Tl2ZnSiTe4 (I-42m) by r2SCAN+rVV10 -> 6s-projected electron count per Tl site in the occupied bands 1.8, mean energy of the filled thallium 6s states measured from the valence band edge -4.85 eV, 6p-projected electron count per Tl site in the occupied bands 1.2, 3d-projected electron count per Zn site in the occupied bands 10, mean energy of the filled zinc 3d states measured from the valence band edge -6.83 eV, 3p-projected electron count per Si site in the occupied bands 2.5
ScAsS3 (Pnma) by r2SCAN+rVV10 -> 3d-projected electron count per Sc site in the occupied bands 1.6, 4s-projected electron count per As site in the occupied bands 1.8, mean energy of the filled arsenic 4s states measured from the valence band edge -10.32 eV, 4p-projected electron count per As site in the occupied bands 2.6, 3p-projected electron count per S site in the occupied bands 4.6, mean energy of the filled sulfur 3p states measured from the valence band edge -2.42 eV
GaIr2Mn4Si (P-4m2) by DFT (r2SCAN) -> 3d-projected electron count per Mn site in the occupied bands 5.6, DOS-weighted average of E − E_F over occupied Mn 3d states -3.23 eV, 5d-projected electron count per Ir site in the occupied bands 8.1, DOS-weighted average of E − E_F over occupied Ir 5d states -3.57 eV, 4s-projected electron count per Ga site in the occupied bands 1.3, DOS-weighted average of E − E_F over occupied Ga 4s states -7.83 eV
ZrMg3 (Pm-3m) by DFT (r2SCAN) -> 4d-projected electron count per Zr site in the occupied bands 3.8, DOS-weighted average of E − E_F over occupied Zr 4d states -1.41 eV
CaZrAu2Ga2 (P-6m2) by DFT (r2SCAN) -> 4p-projected electron count per Ga site in the occupied bands 2.7, DOS-weighted average of E − E_F over occupied Ga 4p states -2.87 eV
Y2Ni2Si3 (Cmcm) by DFT (r2SCAN) -> 4d-projected electron count per Y site in the occupied bands 2.4, DOS-weighted average of E − E_F over occupied Y 4d states -2.81 eV, 3d-projected electron count per Ni site in the occupied bands 8.9, DOS-weighted average of E − E_F over occupied Ni 3d states -2.07 eV, 3p-projected electron count per Si site in the occupied bands 3.0, DOS-weighted average of E − E_F over occupied Si 3p states -3.37 eV
Pt4Pd3W2 (C2/m) by DFT (r2SCAN) -> 5d-projected electron count per W site in the occupied bands 4.8, DOS-weighted average of E − E_F over occupied W 5d states -3.50 eV, 4d-projected electron count per Pd site in the occupied bands 9.2, DOS-weighted average of E − E_F over occupied Pd 4d states -3.55 eV, 5d-projected electron count per Pt site in the occupied bands 8.9, DOS-weighted average of E − E_F over occupied Pt 5d states -3.99 eV
Sr2Mn3As2O2 (I4/mmm) by DFT (r2SCAN) -> 2p-projected electron count per O site in the occupied bands 5.3, DOS-weighted average of E − E_F over occupied O 2p states -4.84 eV